Calculated properties

## SnGe3O8 (space group Immm, no. 71)
PBEsol+D3(BJ) results
volume of the conventional unit cell (24 atoms): 246.8 Å³

## CSe2 (space group P42/mnm, no. 136)
PBEsol+D3 results
volume of the unit cell (6 atoms): 166.2 Å³

## AlSiSe3 (space group P-31m, no. 162)
r²SCAN+D4 results
conventional cell volume: 229.2 Å³
number of atoms in the cell: 10

## Ag2GaAlTe4 (space group I-4, no. 82)
DFT (PBE) results
conventional cell volume: 502.5 Å³
number of formula units Z: 2
volume per atom: 31.41 Å³

## Sr4Cu2O7 (space group P21/c, no. 14)
r²SCAN+U+rVV10 results
volume of the conventional unit cell: 355.9 Å³
number of formula units Z: 2
volume per atom: 13.69 Å³

## CoNiCu2 (space group R3m, no. 160)
DFT (r2SCAN) results
volume of the unit cell (hexagonal axes): 132.7 Å³
number of atoms in the cell: 12

## CsPdGa4Ge2 (space group P4/mmm, no. 123)
r²SCAN+rVV10 results
conventional cell volume (Z = 1): 167.4 Å³

## KIrSe2 (space group R-3m, no. 166)
MACE-MPA-0 (machine-learned potential) results
unit cell volume (hexagonal axes): 281.2 Å³
number of atoms in the cell: 12

## BaMnSbSe4 (space group Pnnm, no. 58)
DFT (r2SCAN) results
unit cell volume: 917.3 Å³
number of atoms in the cell: 28

## RbKBi2O4 (space group C2, no. 5)
DFT (r2SCAN) results
volume of the conventional unit cell: 325.0 Å³
number of formula units Z: 2

## Hf6NbN8 (space group Fm-3m, no. 225)
DFT (PBEsol) results
cell volume (60 atoms): 708.6 Å³

## rock salt ZrN (space group Fm-3m, no. 225)
DFT (r2SCAN) results
unit cell volume: 96.48 Å³
number of atoms in the cell: 8

## BiTaS2 (space group P63/mmc)
r²SCAN+rVV10 results
unit-cell volume: 171.7 Å³
number of atoms in the cell: 8

## Y2S2BrI (space group Pmm2, no. 25)
DFT-LDA results
unit cell volume: 176.8 Å³
number of formula units Z: 1

## ZrAuAl (space group F-43m, no. 216)
DFT (r2SCAN) results
cell volume V: 249.1 Å³
number of atoms in the cell: 12
volume per atom: 20.76 Å³

## YVOSe2 (space group C2/m, no. 12)
DFT (PBEsol) results
unit cell volume: 344.1 Å³
number of atoms in the cell: 20